DFT results

r2SCAN gives HfTi3Bi2As2 in P3m1 a DOS(EF) of 0.36 per eV per atom.